GGA-PBEsol gives a substitutional Sb impurity at the Si site (Sb_Si) (site 3 of 3) in orthorhombic Nb₅Si₃ (pentaniobium trisilicide) in Fmmm, no. 69 (1 out of 12) a ΔE_sub of 2.62 eV.
GGA-PBEsol predicts that a substitutional Pb impurity at the In site (Pb_In) in trigonal InPd₂S₃ in P3̄m1, no. 164 (1 out of 6) has a ΔE_sub of 0.40 eV.